Calculated properties

## AlBiSe (space group P2₁/m)
rVV10 results
volume of the conventional unit cell (Z = 2): 183.9 Å³

## Rb2HgPdI6 (space group I4/mmm)
r²SCAN+rVV10 results
conventional cell volume: 799.2 Å³
number of atoms in the cell: 20

## Cd2HgSe3 (space group P3m1)
vdW-DF3-opt1 results
unit cell volume (Z = 1): 171.2 Å³
volume per atom: 28.53 Å³

## HfPtPd2 (space group P4/mmm)
DFT-LDA results
unit cell volume (4 atoms): 60.79 Å³

## cubic CsSnI3 (space group Pm-3m)
GGA-PBE results
volume of the unit cell (5 atoms): 255.3 Å³
volume per atom: 51.06 Å³

## RhCu₄Al₅ (space group P4/m)
r2SCAN meta-GGA results
cell volume: 129.7 Å³
number of atoms in the cell: 10

## Ba₅TaN₅ (space group Pbcm)
r2SCAN meta-GGA results
unit cell volume (Z = 4): 977.2 Å³
volume per atom: 22.21 Å³

## ThSe2 (space group Pnma)
r²SCAN+rVV10 results
cell volume V (Z = 4): 305.4 Å³